Simulation summary

Ba5Ga6O14 (Cmc2_1) | r2SCAN | E(VB) − E(VB−1) 0.00 eV
Bi2ScInO6 (R3) | r2SCAN | E(VB) − E(VB−1) 0.02 eV
TmAcWO6 (P312) | r2SCAN | E(VB) − E(VB−1) 0.24 eV
Ba5Sn2As6 (Pbam) | r2SCAN+rVV10 | E(VB) − E(VB−1) 0.00 eV
C8H11N5 (P-1) | r2SCAN+rVV10 | E(VB) − E(VB−1) 0.01 eV
LiPbAuS2 (P2/c) | r2SCAN | E(VB) − E(VB−1) 0.77 eV
KLaTe2 (R-3m) | r2SCAN+rVV10 | E(VB) − E(VB−1) 0.00 eV
alpha-Na2PtO3 (C2/c) | r2SCAN | E(VB) − E(VB−1) 0.00 eV
KCaBiF6 (P-6) | r2SCAN | E(VB) − E(VB−1) 0.98 eV
Sr2OIF (Cmme) | r2SCAN+rVV10 | E(VB) − E(VB−1) 0.27 eV
B8P4Br6 (P-1) | r2SCAN+rVV10 | E(VB) − E(VB−1) 0.25 eV
La2AgSbS5 (Cmc21) | r2SCAN | E(VB) − E(VB−1) 0.52 eV
NaAgCa2Br6 (R3) | r2SCAN+rVV10 | E(VB) − E(VB−1) 0.00 eV
tetragonal AgInSe2 | r2SCAN+rVV10 | E(VB) − E(VB−1) 0.10 eV
TaMnFeSi (F-43m) | r2SCAN | E(VB) − E(VB−1) 0.00 eV
CsAgCdTe2 (I-4m2) | r2SCAN+rVV10 | E(VB) − E(VB−1) 0.00 eV
FrLiI2 (P4/nmm) | r2SCAN+rVV10 | E(VB) − E(VB−1) 0.00 eV
BaHgGa2Cl8 (R-3) | r2SCAN+rVV10 | E(VB) − E(VB−1) 1.97 eV
RbNaMgO2 (C2/c) | r2SCAN | E(VB) − E(VB−1) 0.00 eV
C14H14N2O4Zn (P-1) | r2SCAN+rVV10 | E(VB) − E(VB−1) 0.00 eV
CdH2P2O7 (C2/c) | r2SCAN | E(VB) − E(VB−1) 0.00 eV
La4O4Te3 (Amm2) | r2SCAN | E(VB) − E(VB−1) 0.00 eV
TlSn2Br5 (I4/mcm) | r2SCAN+rVV10 | E(VB) − E(VB−1) 0.03 eV
NaCuZrS3 (Cmcm) | r2SCAN | E(VB) − E(VB−1) 0.21 eV